Sn2PdBa2 (space group C2/m); r2SCAN; mean interband ε2 from 800 to 2500 nm 17
Ir2Nb2Y (space group I4/mmm); r2SCAN; mean interband ε2 from 800 to 2500 nm 22
Sc2SbTe (space group R-3m); r²SCAN+rVV10; mean interband ε2 from 800 to 2500 nm 5.4
Al2ZnPd9 (space group P4/mmm); r2SCAN; mean interband ε2 from 800 to 2500 nm 30
IrNi2Nb2 (space group P4/mbm); r2SCAN; mean interband ε2 from 800 to 2500 nm 35
MnNbTi4 (space group C2/m); r2SCAN; mean interband ε2 from 800 to 2500 nm 46
BaAu2Bi2 (space group P21/m); r²SCAN+rVV10; mean interband ε2 from 800 to 2500 nm 24
Pd6Ca2As2P3 (space group I4/mmm); r2SCAN; mean interband ε2 from 800 to 2500 nm 24
MgPd2Zn (space group P4/mmm); r2SCAN; mean interband ε2 from 800 to 2500 nm 25
ScCr6Si6 (space group P6/mmm); r2SCAN; mean interband ε2 from 800 to 2500 nm 35
LaSbTe (space group I4/mmm); r²SCAN+rVV10; mean interband ε2 from 800 to 2500 nm 7.7
Ti4BC2 (space group Cmcm); r2SCAN; mean interband ε2 from 800 to 2500 nm 26